Q: What does DFT-HSE06 give for Mn2Mg5Ga (space group Pbam)?
A: The calculated band gap is 0.00 eV.

Task: estimate the r²SCAN+rVV10 result for Ir(001) on Sr-terminated SrHfO3(101) (orthorhombic perovskite type).
Answer: equilibrium interface separation d_eq 2.29 Å

Task: estimate the DD-RSH-CAM result for a S atom occupying an O lattice site (SO) in α-gallium(III) phosphate (space group P3121) (6c lattice site at (0.13, 0.73, 0.8) in reduced coordinates).
Answer: (2+/+) level relative to the valence band maximum 2.42 eV, (2+/+) level's depth below the conduction band minimum 7.11 eV, (+/0) level relative to the valence band maximum 3.30 eV and (+/0) level's depth below the conduction band minimum 6.23 eV

Task: estimate the AM05 result for TeSe (space group P1).
Answer: volume 28.5 Å³/atom

Q: What does DFT-r2SCAN give for V4Al3 (space group I4/mmm)?
A: The reflectance at 450 nm is 53 %, the reflectance at 550 nm is 50 %, the reflectance at 633 nm is 51 % and the reflectance at 650 nm is 53 %.

Task: estimate the DD-RSH-CAM result for Ca4NiO6 (space group R-3c).
Answer: calculated largest spacing between adjacent energy levels near the Fermi level 4.474 eV and calculated electronic gap between occupied and empty levels 4.474 eV

Task: estimate the DFT-HSE06 result for Hg3CdS2Se2 (space group Cmm2).
Answer: m_e* 0.04 m₀

Q: What does DFT-r2SCAN give for chromium disulfide (space group Pa-3) (remark: without LO-TO splitting)?
A: The maximum zone-center phonon frequency (no LO-TO splitting) is 336 cm^-1.

Q: What does DFT-r2SCAN give for Pt2CuIn4 (space group R-3m)?
A: The unscreened Drude plasma energy is 6.73 eV, the minimum unscreened plasma energy over polarizations is 6.18 eV, the lowest volume plasmon energy E_p is 11.80 eV, the quasi-static Q_LSPR (−ε_1/ε_2) at 633 nm is 1.0, the percentage of solar radiation absorbed by an opaque slab is 25 % and the visible light transmittance of a 10 nm film is 33 %.

Q: What does DFT-HSE06 give for Rb5AuO2Po (space group P4/mmm)?
A: The cell parameter a is 5.727 Å and the cell parameter along the c axis is 9.588 Å.

Q: What does DFT-r2SCAN give for PrNi2As2 (space group P4/nmm)?
A: The reflectance at 450 nm is 48 %, the reflectance at 550 nm is 50 %, the reflectance at 633 nm is 48 % and the reflectance at 650 nm is 48 %.

Q: What does the learned potential PET-OMATPES, at its own relaxed structure and not DFT's give for LaFe3Si2 (space group P6/mmm)?
A: The equilibrium volume predicted by a machine-learned interatomic potential is 15.67 Å³/atom, the MLFF-predicted E_form after MLFF relaxation is -0.316 eV per atom and the ML-potential decomposition energy (negative if stable, all structures relaxed with the same potential) is 113 meV per atom.